According to r²SCAN, tetragonal Zn2GeSiAs4 [I-4, No. 82] has a total magnetic moment of 0.00 μB per formula unit. According to GGA-PBE, TiV2Sn [I4/mcm] has a total magnetic moment of 0.00 μB per formula unit. At the GGA-PBE level, C15 ZrFe2 [Fd-3m] shows a total magnetic moment of 2.85 μB per formula unit. According to r²SCAN, Ba2Ti3Ru4O18 [P21/c] has a total magnetic moment of 0.00 μB per formula unit. According to r²SCAN, tetragonal sodium bismuth sulfide (NaBiS2) [I4_1/amd, No. 141] has a total magnetic moment of 0.00 μB per formula unit. At the r²SCAN level, ScAs [P63/mmc] shows a total magnetic moment of 0.00 μB per formula unit. At the EV93 level, tetragonal intermetallic YZr2Co3 [P4/mmm, No. 123] (remark: doubtful) shows a total magnetic moment of 2.14 μB per formula unit. According to r2SCAN+rVV10, K2S5 [P212121] has a total magnetic moment of 0.00 μB per formula unit. According to r²SCAN, cubic intermetallic MnCoPtSn [F-43m, No. 216] has a total magnetic moment of 6.0 μB per formula unit. According to r²SCAN, monoclinic intermetallic Ni5Os2 [C2/c, No. 15] has a total magnetic moment of 0.00 μB per formula unit. At the WC level, rhombohedral NaNdS2 (sodium neodymium sulfide) [R-3m, No. 166] (remark: other calculations of this phase find no net moment) shows a total magnetic moment of 3.0 μB per formula unit. According to r2SCAN+U, tetragonal SrPaMo2O8 (strontium protactinium molybdenum oxide) [I-4, No. 82] has a total magnetic moment of 3.0 μB per formula unit. According to GGA-PBEsol, rhombohedral calcium orthotellurate (Ca3TeO6) [R-3, No. 148] has a total magnetic moment of 0.00 μB per formula unit. At the r2SCAN+rVV10 level, rhombohedral intermetallic K2Ba4Zn5Sn29 [R3m, No. 160] shows a total magnetic moment of 0.00 μB per formula unit. According to r²SCAN, Mg2TiO3 [P63/mmc] has a total magnetic moment of 0.00 μB per formula unit. According to r²SCAN, rhombohedral NdMg2SbO6 [R-3, No. 148] (remark: 4f moments left out) has a total magnetic moment of 0.00 μB per formula unit. According to GAM, NdAlSi2 [P-3m1] (remark: another spin order may be lower) has a total magnetic moment of 3.80 μB per formula unit. At the LDA level, tetragonal intermetallic Sr2CoPd3Zn4 [P-4m2, No. 115] shows a total magnetic moment of 0.29 μB per formula unit. According to r2SCAN+rVV10, cubic SnNbO3 (tin niobium oxide) [Fd-3m, No. 227] has a total magnetic moment of 0.11 μB per formula unit. According to r²SCAN, ZrRu6P4 [P-6m2] has a total magnetic moment of 0.00 μB per formula unit. At the GGA-PBE level, orthorhombic KTe3 (potassium telluride) [Cmcm, No. 63] shows a total magnetic moment of 0.00 μB per formula unit. According to RPBE, rhombohedral nickel oxide (NiO) [R-3m, No. 166] has a total magnetic moment of 0.00 μB per formula unit. At the LDA level, ErZrCo2 [Fm-3m] shows a total magnetic moment of 0.00 μB per formula unit. At the r²SCAN level, tetragonal intermetallic Co2Pt9 [I4/mmm, No. 139] shows a total magnetic moment of 7.12 μB per formula unit. At the r²SCAN level, Ca5Mg4N6 [C2/m] shows a total magnetic moment of 0.00 μB per formula unit. According to r2SCAN+rVV10, tetragonal tellurium dioxide (TeO2) [I4_1/a, No. 88] has a total magnetic moment of 0.00 μB per formula unit. At the r²SCAN level, orthorhombic LiRhTiO4 (lithium rhodium titanium oxide) [Imma, No. 74] shows a total magnetic moment of 0.00 μB per formula unit. At the HSE06+D3 level, tetragonal hafnium germanate (HfGeO4) [I4_1/a, No. 88] shows a total magnetic moment of 0.00 μB per formula unit. According to r²SCAN, monoclinic KPbO(BO3) [P2_1/m, No. 11] has a total magnetic moment of 0.00 μB per formula unit. According to r²SCAN, cubic Ag2In2SF6 [Fd-3m, No. 227] has a total magnetic moment of 0.00 μB per formula unit. According to r²SCAN, TlGaF4 [P4/mbm] has a total magnetic moment of 0.00 μB per formula unit. At the LDA level, monoclinic GaVS2Se2 [P2/m, No. 10] shows a total magnetic moment of 0.00 μB per formula unit.